Simulation summary

| Formula | Space group | Case | Method | Remark | Result |
|---|---|---|---|---|---|
| Rh$_2$PbNa$_2$O$_6$ | C2/m | - | r²SCAN | - | computed smallest direct band-gap energy E$_g$,dir 1.59 eV; computed energy gap including spin-orbit interaction 1.24 eV |
| SnPb$_2$BaBr$_8$ | P2/m | - | HSE06 | - | computed smallest direct band-gap energy E$_g$,dir 3.18 eV; computed energy gap including spin-orbit interaction 2.43 eV; computed direct gap E$_g$,dir with spin-orbit coupling included 2.71 eV |
| Rb$_3$Cs$_5$Cl$_8$ | R$\bar{3}$m | - | r2SCAN+rVV10 | - | computed smallest direct band-gap energy E$_g$,dir 5.37 eV |
| GaLaTe$_2$ | R$\bar{3}$m | - | r2SCANh | - | computed smallest direct band-gap energy E$_g$,dir 2.08 eV; computed energy gap including spin-orbit interaction 1.07 eV; crystallographic density D$_x$ 5.52 g/cm³; energy relative to competing phases 145 meV atom⁻¹ |
| YInB$_2$O$_6$ | R$\bar{3}$ | - | HSE06 | - | computed smallest direct band-gap energy E$_g$,dir 6.36 eV; computed energy gap including spin-orbit interaction 5.90 eV |
| Ge2ClF3 | P212121 | - | HSE06 | - | computed smallest direct band-gap energy E$_g$,dir 5.04 eV; computed energy gap including spin-orbit interaction 5.04 eV |
| CuMgV<sub>2</sub>O<sub>6</sub> | #2 | - | r2SCAN+U | - | computed smallest direct band-gap energy E$_g$,dir 0.66 eV |
| GaCuGe$_2$P$_4$ | Pc | no spin | r2SCAN+rVV10 | - | computed smallest direct band-gap energy E$_g$,dir 0.99 eV |
| HfSc$_2$Rb$_2$Te$_6$ | C2/m | - | r2SCAN+rVV10 | - | computed smallest direct band-gap energy E$_g$,dir 1.37 eV; computed energy gap including spin-orbit interaction 0.47 eV |
| NiTlCsBr$_6$ | P312 | - | r2SCAN+U+rVV10 | - | computed smallest direct band-gap energy E$_g$,dir 2.01 eV; computed energy gap including spin-orbit interaction 1.87 eV |
| SnInPmBr$_6$ | P$\bar{3}$1c | - | HSE06 | 4f levels left out | computed smallest direct band-gap energy E$_g$,dir 3.42 eV; computed energy gap including spin-orbit interaction 3.23 eV; computed direct gap E$_g$,dir with spin-orbit coupling included 3.28 eV |
| MnCoO$_4$ | P$\bar{1}$ | - | HSE06 | - | computed smallest direct band-gap energy E$_g$,dir 1.49 eV |